Hf2NbRu5B2 in P4/mbm; DFT-r2SCAN; bulk modulus: 266 GPa
Ga4TiO8 in C2/m, temperature: 300, grain: 20; Boltzmann equation in PBEsol; directionally averaged lattice thermal conductivity κl at 300 K from the phonon BTE with PBEsol force constants: 8.83 W/m-K; phonon thermal conductivity κph in the direction where it is lowest, from the Boltzmann equation with the PBEsol functional at 300 K: 4.15 W/m-K; κL,max/κL,min at 300 K from the PBEsol phonon BTE: 3.79; average phonon linewidth-to-frequency ratio at 300 K from the Boltzmann transport equation with PBEsol: 2.64 %; fraction of lattice thermal conductivity due to wave-like tunneling at 300 K from the Boltzmann transport equation with PBEsol: 5.81 %; orientation-averaged lattice thermal conductivity κ_lat including grain-boundary scattering (d = 20 nm, T = 300 K, PBEsol-BTE): 4.26 W/m-K
neptunium tribromide in P63/m, no. 176; r²SCAN+rVV10; per-axis rms displacement of Np atoms from equilibrium at 0 K: 0.034 Å; per-axis rms displacement of Br atoms from equilibrium at 0 K: 0.046 Å
Cu2ZnSiSe2S2 in Fmm2, at 300 K; DFT-r2SCAN; wavenumber below which modes carry 50% of the heat in a polycrystal with 100 nm grains: 50 1/cm; wavenumber below which modes carry 90% of the heat in a polycrystal with 100 nm grains: 94 1/cm
non-crystalline Se29Ge27Te26In18; r²SCAN with HSE06's shift (remark: a learned potential made the glass; this method failed a lab check: Tauc gap, between like materials); theoretical Tauc-plot optical bandgap: 0.714 eV
C4H4N8 in P21/c, no. 14; HSE06+BSE; EB of the lowest-lying direct exciton: 1.839 eV; lowest bright exciton energy: 2.483 eV
Sr(OH)Br·4H2O in P-1; r²SCAN+rVV10; heat of formation: -1.38 eV atom⁻¹
chalcopyrite CdSnAs2 in I-42d, Sn on Cd's site, in the growth that favours it most; r²SCAN+rVV10 with HSE06 band edges (remark: further charges may be stable); formation energy (charge +2, Fermi level at VBM): -0.29 eV; formation energy (charge +1, Fermi level at VBM): -0.03 eV; formation energy (charge 0, Fermi level at VBM): 0.24 eV
MnInPaO6 in P312, no. 149; r²SCAN+U; energy above the ground-state hull: 69 meV atom⁻¹; ρ: 7.46 g/cm³; energy of formation including the spin-orbit interaction: -2.648 eV atom⁻¹
Sb16Se21S3 in P-1, electrons; r²SCAN with spin–orbit coupling (remark: The undoped crystal's own electrons and holes change the coefficient by 10 μV/K or more up to 10¹⁸ per cm³ at 900 K, and the second set's often at heavier doping and lower temperature too. Those values hang on the gap, and on giving electrons and holes the same relaxation time. r2SCAN usually makes a gap too narrow); largest ratio of power factor to scattering time at 300 K: 11 ×10¹⁰ W/(m K² s); largest ratio of power factor to scattering time at 600 K: 19 ×10¹⁰ W/(m K² s); largest ratio of power factor to scattering time at 900 K: 24 ×10¹⁰ W/(m K² s)
NbHfAl in Imma, no. 74; DFT-PBEsol; elastic Debye temperature θD: 329.7 K
EuRe2O8 in P-3m1, no. 164; r²SCAN+rVV10; magnitude of e²qQ/h at the Re site: 593 MHz; highest nuclear quadrupole resonance frequency of rhenium: 178 MHz